Calculated properties

[r²SCAN] lithium copper manganese telluride (LiCu₂Mn₆Te₉) (space group #59): unit-cell volume (36 atoms) = 1048 Å³
[r²SCAN] Ti₃Nb₃CN₅ (space group #156): unit-cell volume (Z = 1) = 122.9 Å³
[r2SCAN+rVV10] Sr-Ni-Ga compound SrNi₂Ga₂ (space group #70): unit-cell volume (Z = 8) = 734.2 Å³
[PBEsol] TiSiC₂ (space group #186): unit-cell volume = 92.46 Å³, number of atoms in the cell = 8
[HSE12] Co-Pt-Ni-Al compound Co₂Pt₂NiAl₅ (space group #38): unit-cell volume (20 atoms) = 259.4 Å³
[SevenNet-0 (machine-learned potential)] Th2S3-type titanium(III) oxide (space group #62): unit-cell volume = 183.9 Å³, number of atoms in the cell = 20
[PET-OMat-S (machine-learned potential)] Ir-Co-Al compound IrCoAl₂ (space group #123): unit-cell volume = 50.74 Å³, number of formula units Z = 1
[PET-MAD-S 1.6 (machine-learned potential)] Ge₃Hf₃N₈ (space group #6): unit-cell volume = 199.4 Å³, number of atoms in the cell = 14
[r²SCAN] VRuCoPt (space group Pmmm): unit-cell volume (Z = 1) = 51.36 Å³, volume per atom = 12.84 Å³
[r²SCAN] K8In11 (space group R-3c): unit-cell volume (hexagonal axes, Z = 6) = 4422 Å³
[r2SCAN+rVV10] K4BeP2 (space group R-3m): unit-cell volume (hexagonal axes) = 663.4 Å³, number of atoms in the cell = 21
[r2SCAN+rVV10] CsNa3Tl2I6 (space group C2/m): unit-cell volume = 941.5 Å³, number of atoms in the cell = 24
[rSCAN] SnGe₄Te₅ (space group #160): unit-cell volume (hexagonal axes, 30 atoms) = 875.8 Å³
[r²SCAN] cesium hafnium molybdenum oxide (Cs₈HfMo₆O₂₄) (space group #12): unit-cell volume (78 atoms) = 1600 Å³
[PBEsol] mercury scandium fluoride (HgScF₄) (space group #166): unit-cell volume (hexagonal axes, 18 atoms) = 250.9 Å³
[r²SCAN] Sc3Pd2In3 (space group P-62m): unit-cell volume (Z = 1) = 162.2 Å³
[r²SCAN] Ba-Sr-Ag compound BaSr₅Ag (space group #11): unit-cell volume (Z = 2) = 715.1 Å³
[r2SCAN+rVV10] Ba2YIn2Bi4 (space group C2/m): unit-cell volume = 625.7 Å³, number of formula units Z = 2
[PBE] magnesium plumbide (space group #225): unit-cell volume = 330.4 Å³, number of atoms in the cell = 12
[r²SCAN] Al2Zr2O7 (space group Fd-3m): unit-cell volume (88 atoms) = 970.4 Å³
[PBEsol] In₄AlPSb₄ (space group #160): unit-cell volume (hexagonal axes) = 947.1 Å³, number of formula units Z = 3
[r2SCAN+rVV10] Cs₂S₈O₂₅ (space group #1): unit-cell volume = 595.0 Å³, number of atoms in the cell = 35
[r2SCAN+SOC] TiMo2CN2 (space group I4mm): unit-cell volume (12 atoms) = 122.9 Å³
[r²SCAN] niobium pentabromide (space group #2): unit-cell volume = 400.6 Å³, number of atoms in the cell = 12
[optB86b-vdW] nitryl chloride (space group #59): unit-cell volume = 149.0 Å³, number of formula units Z = 2, volume per atom = 18.62 Å³
[GFN1-xTB (tight binding)] C₉Si (space group #160): unit-cell volume (hexagonal axes) = 196.1 Å³, number of formula units Z = 3, volume per atom = 6.537 Å³
[rVV10] beta-pyrochlore CsOs₂O₆: unit-cell volume (Z = 8) = 1086 Å³
[EAM (force field)] iron (space group #139) (remark: doubtful): unit-cell volume = 24.48 Å³, number of atoms in the cell = 2
[LDA] lanthanum silver oxysulfide (space group #67): unit-cell volume (16 atoms) = 294.2 Å³
[PET-MAD-S 1.6 (machine-learned potential)] Ge2Bi2Te5 (space group Cm): unit-cell volume (18 atoms) = 600.8 Å³
[MS1] Sn₄Si₂TeSe (space group #187): unit-cell volume = 197.5 Å³, number of formula units Z = 1
[HSE06] Rb2MnCl5Br (space group I4mm): unit-cell volume = 527.7 Å³, number of formula units Z = 2